Sr2Au2Pb (Cmmm) | DFT (r2SCAN) | density of states at the Fermi level with spin-orbit coupling 0.46 per eV per atom
CsCa(CO3)F (P-62m) | DFT (r2SCAN) | hole effective mass mh* in the (001) plane 5.2 m0 | effective hole mass along the crystallographic c axis 21 m0